crystal & symmetry & system & functional & remark & result \\
\hline
Cd4As2Br3 & Pa-3 & - & r²SCAN & - & calculated minimum direct band gap 1.45 eV \\
As$_{26}$Ga$_{27}$N & P1 & $\mathrm{Vac_{As}}$, site 1a at 0.87 0.5 0.22, in the growth that favours it most & r²SCAN with HSE06 band edges & - & defect formation energy at mid-gap 2.50 eV \\
interface between Nd$_{0.6}$Sc$_{0.4}$O$_{1.5}$ and 4H-SiC & - & - & r²SCAN with hybrid band edges & a learned potential made the glass; this method failed a lab check: barrier for electrons; 4f levels left out & electron barrier height 0.0800 eV \\
Ag$_7$Te$_5$ & C2/m & - & r²SCAN+rVV10 & - & mean atomic volume 24.7 Å^3/atom \\